| crystal | case | theory | remark | E(1-/2-) - E_VBM [eV] | E_CBM - E(1-/2-) [eV] | E(2+/0) - E_VBM [eV] | E_CBM - E(2+/0) [eV] | E(0/2-) - E_VBM [eV] | E_CBM - E(0/2-) [eV] |
|---|---|---|---|---|---|---|---|---|---|
| a-La₁₈.₁₈Si₁₈.₁₈O₆₃.₆₄ | silicon on the oxygen site, arithmetic mean over sites | DFT-HSE06 | this method failed its lab check; a learned potential made the glass | 4.24 | 1.60 | 3.77 | 2.07 | 4.53 | 1.30 |